Computed values

## holmium dodecaboride (Fm-3m), (110) face, outermost layer half a plane of HoB2, subsurface 5 B
DFT (r2SCAN) results
average surface stress (f_xx + f_yy)/2 (positive in tension): 3.3 N/m

## MgCu2 (Fd-3m), (110) surface, ending in half a plane of Cu over MgCu
DFT (r2SCAN) results
average surface stress (f_xx + f_yy)/2 (positive in tension): 0.8 N/m

## dipalladium silicide (Pnma), (100) face, outermost layer Pd, subsurface Pd and 2 Si
DFT (r2SCAN) results
average surface stress (f_xx + f_yy)/2 (positive in tension): 0.9 N/m

## Mg4CuGa (I422), (100) face, outermost layer 2 Mg, subsurface CuGa
DFT (r2SCAN) results
average surface stress (f_xx + f_yy)/2 (positive in tension): 0.7 N/m

## RuO2 (Pa-3), (111) surface, ending in 3 O over O
DFT (r2SCAN) results
average surface stress (f_xx + f_yy)/2 (positive in tension): 1.3 N/m

## Ru2MnSn (Fm-3m), (100) face, outermost layer half a plane of Ru, subsurface MnSn
DFT (r2SCAN) results
average surface stress (f_xx + f_yy)/2 (positive in tension): 0.7 N/m

## piemontite (Ca2MnAl2Si3O12(OH)), (001) face, outermost layer half a plane of Al, subsurface CaO
r²SCAN+U results
average surface stress (f_xx + f_yy)/2 (positive in tension): 1.2 N/m

## MnNi2Al3 (P4/mmm), (100) face, outermost layer half a plane of MnNi2, subsurface 3 Al
DFT (r2SCAN) results
average surface stress (f_xx + f_yy)/2 (positive in tension): 1.9 N/m